Calculated properties

Within MACE-MPA-0 (machine-learned potential), trigonal InGa2N3 (space group P3m1, No. 156) is found to have a cell volume V (Z = 1) of 78.20 Å³.
Within PBEsol, trigonal Ti6C (space group P-31m, No. 162) is found to have a cell volume V (7 atoms) of 107.4 Å³.
Within PBEsol, rock-salt InP (space group Fm-3m) is found to have a cell volume V (8 atoms) of 162.2 Å³ and a volume per atom of 20.28 Å³.
Within PBEsol, trigonal Li5MgHf18N24 (space group P-3m1, No. 164) is found to have a cell volume V of 524.6 Å³ and a number of formula units Z of 1.
monoclinic ZnAl2SnN4 (space group Pm, No. 6) was studied in PBEsol, where its cell volume V (Z = 1) equals 95.25 Å³ and its volume per atom equals 11.91 Å³.
monoclinic Cs5AcO4 (space group C2/m, No. 12) was studied in r²SCAN+rVV10, where its cell volume V (Z = 2) equals 556.0 Å³.
Within LDA, Hf2Ni (space group I4/mcm) is found to have a cell volume V (12 atoms) of 199.8 Å³.
Within GAM, In3Ga4Sb3As4 (space group R3m) is found to have a cell volume V (hexagonal axes, Z = 3) of 1278 Å³.
Nb was studied in revPBE, where its cell volume V equals 36.86 Å³ and its number of atoms in the cell equals 2.
Within r2SCAN, monoclinic Al2InGaN4 (space group Cm, No. 8) is found to have a cell volume V of 380.0 Å³, a number of atoms in the cell of 32 and a volume per atom of 11.87 Å³.
tetragonal Cs2NaTaTe4 (space group I-42m, No. 121) was studied in SCAN, where its cell volume V equals 670.4 Å³, its number of atoms in the cell equals 16 and its volume per atom equals 41.90 Å³.
orthorhombic ThSeS (space group Pnma, No. 62) was studied in r²SCAN+rVV10, where its cell volume V (12 atoms) equals 283.7 Å³.
tetragonal SiS2 (space group P41212, No. 92) was studied in HSE06+D3, where its cell volume V equals 247.8 Å³ and its number of atoms in the cell equals 12.
cubic LiV3O4 (space group Pm-3m, No. 221) was studied in r²SCAN+U, where its cell volume V equals 74.32 Å³, its number of atoms in the cell equals 8 and its volume per atom equals 9.290 Å³.
Within MACE-MPA-0+D3(BJ) (machine-learned potential), Be2H3BO5 (space group P1) is found to have a cell volume V (11 atoms) of 90.25 Å³.
tetragonal Mg2CuSi2 (space group P4/mbm, No. 127) was studied in HSE06, where its cell volume V (Z = 2) equals 166.6 Å³ and its volume per atom equals 16.66 Å³.
trigonal IrCu2Al3 (space group P-3m1, No. 164) was studied in r2SCAN, where its cell volume V equals 78.85 Å³ and its number of formula units Z equals 1.
Within PBEsol, tetragonal Ba2SO (space group P4/mmm, No. 123) is found to have a cell volume V of 107.8 Å³, a number of atoms in the cell of 4 and a volume per atom of 26.96 Å³.
triclinic AlInGaAs3 (space group P1, No. 1) was studied in GFN1-xTB (tight binding), where its cell volume V (Z = 2) equals 280.6 Å³ and its volume per atom equals 23.38 Å³.
Within HISS, tetragonal MgPt2Al (space group P4/mmm, No. 123) is found to have a cell volume V of 59.27 Å³ and a number of formula units Z of 1.
Within r2SCAN, Nd2Co2SiC (space group Immm) is found to have a cell volume V of 212.9 Å³, a number of atoms in the cell of 12 and a volume per atom of 17.74 Å³.
tetragonal Ti2Cu3 (space group I4/mmm, No. 139) was studied in HSE06 (remark: doubtful), where its cell volume V (10 atoms) equals 139.2 Å³ and its volume per atom equals 13.92 Å³.
Within OFR2, Ca2LaTaO6 (space group R-3) is found to have a cell volume V (hexagonal axes, Z = 3) of 428.1 Å³.
tetragonal V2As (space group P4/nmm, No. 129) was studied in PBEsol, where its cell volume V (Z = 2) equals 81.36 Å³.